compound  symmetry  case  theory  result
monoclinic Pt2SnSiSe2  P21, no. 4  temperature: 300  Boltzmann equation in r²SCAN+rVV10  κl,avg (300 K, phonon BTE, r2SCAN) 11.00 W m⁻¹ K⁻¹; lattice thermal conductivity along the least conductive direction at 300 K (BTE, r2SCAN) 9.01 W m⁻¹ K⁻¹; r2SCAN Boltzmann-transport lattice thermal conductivity anisotropy (highest/lowest direction) at 300 K 1.41; mean relative spectral width of the phonon modes at 300 K from Boltzmann transport theory at the r²SCAN level 0.41 %; wave-like tunneling fraction of the lattice thermal conductivity at 300 K from the Boltzmann transport equation with r2SCAN 0.52 %
Mg2In8Sn  C2/m  -  DFT (r2SCAN)  n(Sn 5p) per atom summed over filled states 2.5; tin 5p band centre (filled states only, Fermi level at zero) -3.02 eV
tetragonal intermetallic Ni3Pt4Al  I4/mmm, no. 139  -  DFT (r2SCAN)  distance between the nearest nickel and platinum atoms 2.62 Å; distance between the nearest platinum and aluminum atoms 2.63 Å
triclinic intermetallic Mg4GaBi2  P1, no. 1  -  DFT (r2SCAN)  ρλ product along the least favorable axis 116 ×10⁻¹⁶ Ω m²
tetragonal intermetallic Pd6AlSn  P4/mmm, no. 123  -  DFT (r2SCAN)  formation enthalpy -0.54 eV atom⁻¹
SrPdCu2Ga  Imm2  -  DFT (r2SCAN)  size of the Pd NMR quadrupolar coupling CQ 94.3 MHz; highest pure quadrupole resonance frequency of palladium 26.4 MHz; electric field gradient Vzz at Ga -2.44 ×10²¹ V/m²; Ga quadrupolar asymmetry parameter ηQ 0.57; size of the Ga NMR quadrupolar coupling CQ 10.1 MHz; highest pure quadrupole resonance frequency of gallium 5.32 MHz
Mg3In  P63/mmc  on the lattice of Ti3In  r²SCAN+SOC  density of states N(E) averaged over approximately EF ± 0.2 eV 0.387 states/eV per atom
Sb2AsTe  C2/m  -  DFT (LDA)  density of states N(E) averaged over approximately EF ± 0.4 eV 0.550 states/eV per atom
monoclinic Y2Ag2Te3S  Cm, no. 8  -  r²SCAN+rVV10  formation enthalpy -1.19 eV atom⁻¹
monoclinic bismuth indium sulfide (BiIn3S4)  Cc, no. 9  antisite S on the Bi sublattice, growth conditions giving the lowest defect formation energy  r²SCAN+rVV10 with HSE06 band edges  formation energy with the Fermi level at midgap 0.78 eV
cubic intermetallic V2CrGa  F-43m, no. 216  -  DFT (r2SCAN)  density 6.65 g/cm^3; energy relative to the most stable decomposition products 77 meV atom⁻¹; crystal binding energy relative to isolated atoms 4.05 eV atom⁻¹; density of states at the Fermi energy 0.60 per eV per atom
Sr2PbZrO6  P21/c  -  DFT (r2SCAN)  conduction-band effective mass at 8° from the normal to the (001) plane 0.45 m₀; electron effective mass along b 0.50 m₀; electron effective mass at 8° from the a axis 0.56 m₀
monoclinic yttrium carbide (YC)  C2/m, no. 12  -  r²SCAN+rVV10  shear modulus μ 41.6 GPa; Young's modulus E 104 GPa; Poisson's coefficient ν 0.25; density 4.68 g/cm^3; hydrostatic bulk modulus 59.5 GPa; universal anisotropic index 2.1
tetragonal FeScTeO6  P42nm, no. 102  -  r²SCAN+U  mean onsite force constant of the iron atoms 222 N/m; mean onsite force constant of the scandium atoms 253 N/m; mean onsite force constant of the tellurium atoms 697 N/m; mean onsite force constant of the oxygen atoms 230 N/m
monoclinic hafnium tin sulfide (HfSnS4)  P2/m, no. 10  -  r²SCAN+rVV10  hole effective mass mh* normal to the (001) plane 0.37 m₀; hole mass along the b-axis 3.2 m₀; hole effective mass along [100] 7.7 m₀
Cs4BiSbCl12  I41/amd  -  r²SCAN+rVV10  shear modulus μ 7.7 GPa; Young's modulus E 19.7 GPa; Poisson's coefficient ν 0.28; density 3.83 g/cm^3; hydrostatic bulk modulus 14.7 GPa; universal anisotropic index 0.42